Computed values

Q: What does r2SCAN give for LaPt2CuGa in I-4m2?
A: The distance between the nearest platinum and copper atoms is 2.55 Å, the distance between the nearest platinum and gallium atoms is 2.55 Å and the distance between the nearest lanthanum and platinum atoms is 3.19 Å.

Q: What does r2SCAN give for PtMgGe in F-43m?
A: The distance between the nearest magnesium and platinum atoms is 2.62 Å and the distance between the nearest platinum and germanium atoms is 2.62 Å.

Q: What does r2SCAN give for BaSrAg2Se2F2 in P4mm?
A: The distance between the nearest strontium and fluorine atoms is 2.50 Å, the distance between the nearest barium and fluorine atoms is 2.65 Å and the distance between the nearest silver and selenium atoms is 2.77 Å.

Task: estimate the r2SCAN result for RhRuV in P6_3/mmc.
Answer: distance between the nearest vanadium and rhodium atoms 2.42 Å and Ru–Ru nearest-neighbor distance 2.65 Å

Task: estimate the r2SCAN result for NbNi2Cu in Pmmn.
Answer: distance between the nearest nickel and copper atoms 2.48 Å and distance between the nearest niobium and nickel atoms 2.54 Å

Task: estimate the r2SCAN result for NbFe4B2 in Cmmm.
Answer: B–B nearest-neighbor distance 1.73 Å, distance between the nearest iron and boron atoms 2.14 Å and distance between the nearest niobium and boron atoms 2.52 Å

Q: What does r2SCAN give for NiCoSb in P4/nmm?
A: The distance between the nearest cobalt and nickel atoms is 2.49 Å and the distance between the nearest nickel and antimony atoms is 2.61 Å.

Q: What does r2SCAN+rVV10 give for AlSrI in R3m?
A: The Al–Al nearest-neighbor distance is 2.63 Å and the distance between the nearest strontium and iodine atoms is 3.26 Å.

Task: estimate the r2SCAN+U result for URb2Cl6 in C2/m.
Answer: distance between the nearest uranium and chlorine atoms 2.63 Å and distance between the nearest rubidium and chlorine atoms 3.35 Å

Q: What does r2SCAN give for Al2Ag3La in Cmmm?
A: The distance between the nearest silver and aluminum atoms is 2.73 Å and the distance between the nearest lanthanum and silver atoms is 3.16 Å.

Q: What does r2SCAN give for Ir7Sc in Fm-3m?
A: The Ir–Ir nearest-neighbor distance is 2.74 Å and the distance between the nearest scandium and iridium atoms is 2.74 Å.

Task: estimate the r2SCAN+rVV10 result for CaSeO4·2H2O in C2/c.
Answer: distance between the nearest hydrogen and oxygen atoms 0.98 Å, distance between the nearest selenium and oxygen atoms 1.64 Å and distance between the nearest calcium and oxygen atoms 2.34 Å